Formula; Space group; Case; Method; Remark; Result
HfZr2C2; C2/m, No. 12; -; anisotropic Eliashberg theory in r2SCAN; -; anisotropic Migdal–Eliashberg critical temperature T_c calculated with r²SCAN 0.0 K
demicheleite-(Br) (bismuth thiobromide); -; T = 300 K; r2SCAN+rVV10; -; "intragrain lattice thermal conductivity along a for a grain size of 100 nm 0.45 W/(m K); intragranular κ_lat along the b axis (grain size 100 nm) 1.9 W/(m K); c-axis lattice thermal conductivity of a single 100 nm grain 0.49 W/(m K)"
Au5Zn4; Immm; -; r2SCAN meta-GGA; -; average volume per atom 16.0 Å³ per atom
Sc2GaTe; Cmcm, No. 63; (010) surface, 11.0 Å thick film; r2SCAN meta-GGA; -; "average nearest-neighbour interatomic distance 2.796 Å; distance between the top and bottom atomic planes of the slab 8.740 Å"
Cs3RbN6I2; P4, No. 75; -; r2SCAN meta-GGA; -; average volume per atom 29.6 Å³ per atom
Rb2Au3Tl; Pmma, No. 51; CB electrons; HSE06 + spin-orbit coupling; -; "thermoelectric power at 600 K and a carrier density of 1e+18 cm⁻³ -8 μV K⁻¹; thermoelectric power at 600 K and a carrier density of 1e+19 cm⁻³ -8 μV K⁻¹; thermoelectric power at 600 K and a carrier density of 1e+20 cm⁻³ -11 μV K⁻¹; thermoelectric power at 600 K and a carrier density of 1e+21 cm⁻³ -35 μV K⁻¹"
pyrochlore lutetium stannate; -; Zr_Lu center; r2SCAN with HSE06 band edges; -; emission FWHM at 300 K for hole capture in charge state 0 0.62 eV
P-4m2 AlInP2(001) [zincblende (100)] on F-43m BeTe(100), fit 2; -; -; r2SCAN+rVV10; not checked against measurements; "valence-band edge of AlInP2 above that of BeTe -0.81 eV; conduction-band edge of AlInP2 above that of BeTe -1.04 eV"